Within r2SCAN+rVV10, tetragonal Cs₂TaNF₄ (No. 99) is found to have an elastic shear modulus of 16 GPa and a Young's modulus of 40 GPa.
monoclinic Li₂NiAl₂O₅ (No. 8) was studied in r2SCAN meta-GGA, where its elastic shear modulus equals 127 GPa and its Young's modulus equals 308 GPa.